Simulation summary

Calculations on tetragonal SnSiO₄ (I4₁md) with MACE-MPA-0+D3(BJ) (machine-learned potential) yield a conventional cell volume of 243.2 Å³ and a number of formula units Z of 4.
With r²SCAN+rVV10, we obtain for orthorhombic cesium tin oxide (Cs₂Sn₂O₃) (Pmmn) a conventional cell volume (14 atoms) of 355.2 Å³.
Calculations on WMn (R-3m) with PET-OMat-S (machine-learned potential) (remark: not the ground state) yield a conventional cell volume (hexagonal axes, 6 atoms) of 83.97 Å³.
With r²SCAN, we obtain for Fr3RbCuAg3 (Fmmm) a conventional cell volume (64 atoms) of 2748 Å³.
With r²SCAN, we obtain for orthorhombic calcium bismuth fluoride (CaBi₂F₁₁) (Ibam) a conventional cell volume of 884.2 Å³, a number of formula units Z of 4 and a volume per atom of 15.79 Å³.
With PET-MAD-S 1.6 (machine-learned potential), we obtain for trigonal In₄Al₂N₅As (P3m1) a conventional cell volume (Z = 1) of 187.0 Å³.
Calculations on monoclinic titanium monoxide with PBE yield a conventional cell volume (20 atoms) of 217.9 Å³.
Calculations on hexagonal SiGe (P6₃mc) with LDA yield a conventional cell volume of 329.1 Å³ and a number of formula units Z of 8.
Calculations on trigonal SrSb₂Te₄ (P3̄m1) with r²SCAN yield a conventional cell volume of 2687 Å³ and a number of formula units Z of 11.
With r²SCAN+rVV10, we obtain for rhombohedral strontium lanthanum nitride (Sr₂LaN₂) (R3̄m) a conventional cell volume (hexagonal axes) of 371.6 Å³ and a number of atoms in the cell of 15.
With r²SCAN, we obtain for monoclinic La₄Ge₅Si₂ (P2/m) a conventional cell volume of 262.5 Å³ and a number of atoms in the cell of 11.
Calculations on ScNi5P (P4/mmm) with r²SCAN yield a conventional cell volume of 84.28 Å³ and a number of formula units Z of 1.
Calculations on monoclinic magnesium mercury tungsten oxide (MgHgW₂O₈) (P2) with PBEsol yield a conventional cell volume (12 atoms) of 144.6 Å³.
Calculations on tetragonal Al-Ir-Li compound AlIrLi₂ (I4/mmm) with PET-OMat-S (machine-learned potential) yield a conventional cell volume (8 atoms) of 111.5 Å³ and a volume per atom of 13.94 Å³.
With r²SCAN+SOC, we obtain for tetragonal Cd₂SnSiP₄ (I4̄2m) a conventional cell volume of 371.7 Å³, a number of formula units Z of 2 and a volume per atom of 23.23 Å³.
Calculations on orthorhombic hafnium tin boride (Hf₃SnB) (Cmcm) with r²SCAN yield a conventional cell volume of 379.6 Å³ and a number of formula units Z of 4.
With r²SCAN, we obtain for trigonal nickel platinum iridium oxide (NiPtIrO₆) (P3̄1c) a conventional cell volume (Z = 2) of 190.8 Å³.
With HSE06, we obtain for tetragonal silver mercury gallium telluride (AgHg₂GaTe₄) (I4̄2m) a conventional cell volume of 529.2 Å³ and a number of atoms in the cell of 16.
With r²SCAN, we obtain for TiNbMo2 (Imm2) a conventional cell volume of 130.6 Å³ and a number of formula units Z of 2.
With PBEsol, we obtain for rhombohedral Ca₂BN₂ (R3̄m) a conventional cell volume (hexagonal axes) of 304.8 Å³, a number of formula units Z of 3 and a volume per atom of 20.32 Å³.
With PBEsol, we obtain for Mg3Y2O6 (R3m) a conventional cell volume (hexagonal axes) of 447.4 Å³ and a number of atoms in the cell of 33.
With r²SCAN+U, we obtain for LiNiO2 (P21/c) a conventional cell volume of 67.04 Å³, a number of atoms in the cell of 8 and a volume per atom of 8.380 Å³.
Calculations on C40 niobium digermanide with r²SCAN yield a conventional cell volume of 145.6 Å³ and a number of formula units Z of 3.
Calculations on rhombohedral terbium monobromide (R3̄m) with r²SCAN+rVV10 yield a conventional cell volume (hexagonal axes, 12 atoms) of 363.4 Å³.
Calculations on MgGa3Ru4(BO3)8 (R-3) with r²SCAN yield a conventional cell volume (hexagonal axes) of 1074 Å³ and a number of atoms in the cell of 120.
With MACE-MPA-0 (machine-learned potential), we obtain for rhombohedral cobalt nickel silicide (CoNiSi₄) (R3̄m) a conventional cell volume (hexagonal axes, 18 atoms) of 236.5 Å³.
Calculations on monoclinic indium gallium nitride (InGa₃N₄) (Cm) with GFN1-xTB (tight binding) yield a conventional cell volume (16 atoms) of 222.6 Å³.
Calculations on tetragonal Ni-Rh-Zn compound Ni₄Rh₅Zn (P4/mmm) with r²SCAN yield a conventional cell volume (10 atoms) of 124.9 Å³.
With PBEsol, we obtain for tetragonal Ti-V-Cu compound Ti₂VCu (P4₂/mmc) a conventional cell volume (Z = 2) of 112.2 Å³ and a volume per atom of 14.03 Å³.
With r²SCAN+D3(BJ), we obtain for wurtzite germanium carbide a conventional cell volume (4 atoms) of 47.85 Å³.
Calculations on tetragonal Sc-Pt-Zn compound ScPt₄Zn₃ (P4/mmm) with r²SCAN yield a conventional cell volume (Z = 1) of 119.0 Å³ and a volume per atom of 14.88 Å³.
With PBEsol, we obtain for Sr2FeNbO6 (P4/mmm) (remark: doubtful) a conventional cell volume of 121.5 Å³ and a number of atoms in the cell of 10.